First-principles data

At the PBEsol+DMFT level, the Mg-Zr-Pd-In compound MgZrPdIn (#216) shows a γ of 4.424 mJ/(mol K²).
At the DFT (r2SCAN) level, Fe(IO3)3 (P63) shows a phonon entropy Sph(50 K) of 34 J/(mol K), a phonon entropy Sph(100 K) of 96 J/(mol K), a phonon entropy Sph(200 K) of 211 J/(mol K), a phonon entropy Sph(298 K) of 303 J/(mol K), a phonon entropy Sph(600 K) of 497 J/(mol K) and a phonon entropy Sph(1000 K) of 654 J/(mol K).
At the PBEsol+DMFT level, the Ru-Co-Pt-Cu compound Ru2CoPt4Cu (#123) shows a γ of 82.64 mJ/(mol K²).
According to DFT (r2SCAN), Zr2NiAl2 (C2/c) has an energy above the hull (EAH) of 99 meV atom⁻¹, a cohesion energy of 5.17 eV/atom, a Fermi-level density of states of 0.87 per eV per atom, a bare linear specific-heat coefficient γb of 10.20 mJ/(mol K²) and a density of 5.61 g/cm³.
According to DFT (r2SCAN), the La-Ni-Ga compound LaNi3Ga2 (#191) has an energy above the hull (EAH) of 13 meV atom⁻¹, a cohesion energy of 4.43 eV/atom, a Fermi-level density of states of 0.54 per eV per atom, a bare linear specific-heat coefficient γb of 7.68 mJ/(mol K²) and a density of 8.08 g/cm³.
At the PBEsol+DMFT level, cobalt digermanide(1 0 0) surface (CoGe2) (#12) (d_slab = 3.6 Å) shows a γ of 5.727 mJ/(mol K²).
According to PBEsol+DMFT, titanium copper nitride (Ti3CuN2) (#194) has a γ of 12.954 mJ/(mol K²).
At the DFT (r2SCAN) level, Hf4C2BiTe (#187) shows an energy above the hull (EAH) of 33 meV atom⁻¹, a cohesion energy of 6.45 eV/atom, a Fermi-level density of states of 0.31 per eV per atom, a bare linear specific-heat coefficient γb of 5.76 mJ/(mol K²), a density of 12.5 g/cm³ and an E_form (SOC) of -0.789 eV/atom.
According to DFT (r2SCAN), calcium gold silicide (CaAuSi) (#44) has an energy above the hull (EAH) of 0.0 meV atom⁻¹, a cohesion energy of 4.14 eV/atom, a Fermi-level density of states of 0.29 per eV per atom, a bare linear specific-heat coefficient γb of 2.04 mJ/(mol K²), a density of 7.33 g/cm³ and an E_form (SOC) of -0.766 eV/atom.
According to DFT (r2SCAN), the Ir-Pt compound IrPt2 (#164) has an energy above the hull (EAH) of 62 meV atom⁻¹, a cohesion energy of 6.10 eV/atom, a Fermi-level density of states of 1.46 per eV per atom, a bare linear specific-heat coefficient γb of 10.32 mJ/(mol K²), a density of 21.61 g/cm³ and an E_form (SOC) of 0.061 eV/atom.
At the DFT (r2SCAN) level, CeY2Pb7 (Cmmm) shows an energy above the hull (EAH) of 0.0 meV atom⁻¹, a cohesion energy of 3.69 eV/atom, a Fermi-level density of states of 0.56 per eV per atom, a bare linear specific-heat coefficient γb of 13.3 mJ/(mol K²), a density of 10.19 g/cm³ and an E_form (SOC) of -0.523 eV/atom.
According to r2SCAN+rVV10, a-Te-S-As (32 at.% S and 14 at.% As, balance Te) (remark: a learned potential made the glass) has a phonon entropy at 300 K of 5.24 k_B per atom and an E_ZPE of 25.6 meV atom⁻¹.
In experiments on FeSi (cubic, P213), the Sommerfeld coefficient is 5.1 mJ/(mol K²) (linear term below 0.1 K, from defect-induced carriers). According to PBEsol+DMFT, FeSi (P21/c) has a γ of 9.706 mJ/(mol K²).
According to r2SCAN+rVV10, Cu2TeBr (#99) has an energy above the hull (EAH) of 19 meV atom⁻¹, a cohesion energy of 3.26 eV/atom, a Fermi-level density of states of 0.28 per eV per atom, a bare linear specific-heat coefficient γb of 2.64 mJ/(mol K²), a density of 6.07 g/cm³ and an E_form (SOC) of -0.198 eV/atom.
According to DFT (PBEsol), ordered Sc0.5In0.5N (#129) has an entropy (298.15 K) of 39.72 J/(mol K).
According to DFT (r2SCAN), SrIr (P63/mmc) has an energy above the hull (EAH) of 0.0 meV atom⁻¹, a cohesion energy of 4.82 eV/atom, a Fermi-level density of states of 0.26 per eV per atom, a bare linear specific-heat coefficient γb of 1.24 mJ/(mol K²), a density of 8.46 g/cm³ and an E_form (SOC) of -0.333 eV/atom.
At the r2SCAN+rVV10 level, cesium strontium copper bromide (Cs2SrCuBr6) (#123) shows an energy above the hull (EAH) of 73 meV atom⁻¹, a cohesion energy of 3.29 eV/atom, a Fermi-level density of states of 0.10 per eV per atom, a bare linear specific-heat coefficient γb of 2.3 mJ/(mol K²) and a density of 4.26 g/cm³.
At the DFT (r2SCAN) level, Cu9Se8 (R3m) shows an energy above the hull (EAH) of 21 meV atom⁻¹, a cohesion energy of 3.43 eV/atom, a Fermi-level density of states of 0.74 per eV per atom, a bare linear specific-heat coefficient γb of 29.8 mJ/(mol K²) and a density of 6.02 g/cm³.
At the DFT (r2SCAN) level, the La-Cu-Zn compound LaCu8Zn4 (#139) shows an energy above the hull (EAH) of 62 meV atom⁻¹, a cohesion energy of 3.26 eV/atom, a Fermi-level density of states of 0.42 per eV per atom, a bare linear specific-heat coefficient γb of 12.7 mJ/(mol K²) and a density of 8.22 g/cm³.
At the DFT (r2SCAN) level, FeTa3S6 (P6322) shows a phonon entropy Sph(50 K) of 19 J/(mol K), a phonon entropy Sph(100 K) of 68 J/(mol K), a phonon entropy Sph(200 K) of 173 J/(mol K), a phonon entropy Sph(298 K) of 254 J/(mol K), a phonon entropy Sph(600 K) of 417 J/(mol K) and a phonon entropy Sph(1000 K) of 541 J/(mol K).
At the r2SCAN+rVV10 level, the Ba-Sr-Ir-Ga compound BaSrIrGa (#160) shows an energy above the hull (EAH) of 4 meV atom⁻¹, a cohesion energy of 4.15 eV/atom, a Fermi-level density of states of 0.57 per eV per atom, a bare linear specific-heat coefficient γb of 5.36 mJ/(mol K²), a density of 5.89 g/cm³ and an E_form (SOC) of -0.437 eV/atom.
According to DFT (r2SCAN), YCoAl4 (Cmcm) has an energy above the hull (EAH) of 29 meV atom⁻¹, a cohesion energy of 4.36 eV/atom, a Fermi-level density of states of 0.33 per eV per atom, a bare linear specific-heat coefficient γb of 4.62 mJ/(mol K²) and a density of 4.16 g/cm³.
According to PBEsol+DMFT, La2Pd2PBiO2 (#99) has a γ of 8.656 mJ/(mol K²).
Measurements on ZnGa2S4 (phase not stated) find a heat capacity of 164.6 J/(mol K) (300 K, smoothed values). At the DFT (r2SCAN) level, defect chalcopyrite ZnGa2S4 (I-4) shows a constant-volume heat capacity at 50 K of 37.8 J/(mol K), a constant-volume heat capacity at 100 K of 84.0 J/(mol K), a constant-volume heat capacity at 200 K of 136.5 J/(mol K), a constant-volume heat capacity at 298 K of 155.4 J/(mol K), a constant-volume heat capacity at 600 K of 169.4 J/(mol K) and a constant-volume heat capacity at 1000 K of 172.9 J/(mol K).
According to DFT (r2SCAN), the La-Cu-Al compound La2Cu4Al5 (#69) has an energy above the hull (EAH) of 79 meV atom⁻¹, a cohesion energy of 4.15 eV/atom, a Fermi-level density of states of 0.34 per eV per atom, a bare linear specific-heat coefficient γb of 8.9 mJ/(mol K²) and a density of 5.42 g/cm³.
According to r2SCAN+rVV10, amorphous C80Si20 at 2.629 g/cm³ (remark: a learned potential made the glass) has a phonon entropy at 300 K of 0.932 k_B per atom and an E_ZPE of 138 meV atom⁻¹.
According to DFT (r2SCAN), Ge(SeO3)2 (P21/c) has a constant-volume heat capacity at 50 K of 24.3 J/(mol K), a constant-volume heat capacity at 100 K of 64.8 J/(mol K), a constant-volume heat capacity at 200 K of 125.1 J/(mol K), a constant-volume heat capacity at 298 K of 161.1 J/(mol K), a constant-volume heat capacity at 600 K of 203.4 J/(mol K) and a constant-volume heat capacity at 1000 K of 216.0 J/(mol K).
At the DFT (r2SCAN) level, the Y-Mg-Cu-Ag compound YMgCuAg (#216) shows an energy above the hull (EAH) of 50 meV atom⁻¹, a cohesion energy of 3.36 eV/atom, a Fermi-level density of states of 0.67 per eV per atom, a bare linear specific-heat coefficient γb of 6.32 mJ/(mol K²) and a density of 6.00 g/cm³.
At the PBEsol+DMFT level, magnesium nickel nitride (Mg2NiN2) (#12) (biaxial ε∥ = +3%, (001) plane) shows a γ of 0.345 mJ/(mol K²).
At the r2SCAN+rVV10 level, CdPaI2F6 (Cmmm) shows an energy above the hull (EAH) of 82 meV atom⁻¹, a cohesion energy of 4.47 eV/atom, a Fermi-level density of states of 0.05 per eV per atom, a bare linear specific-heat coefficient γb of 1.3 mJ/(mol K²), a density of 5.16 g/cm³ and an E_form (SOC) of -2.841 eV/atom.
According to PBEsol+DMFT, the V-Cu-Fe compound V5CuFe4 (#123) has a γ of 50.64 mJ/(mol K²).
According to PET-OMAD-S (machine-learned potential), Ga2AlP2Sb (Cm) has a minimum optical phonon frequency ω_min at the Γ point (imaginary modes negative) of 73.26 1/cm, a mean linear expansion coefficient α at 300 K of 4.932 ppm/°C, a macroscopic Grüneisen parameter at 300 K of 0.621, an isobaric heat capacity Cp at T = 300 K of 133.86 J/(mol K) and an entropy (298.15 K) of 176.16 J/(mol K).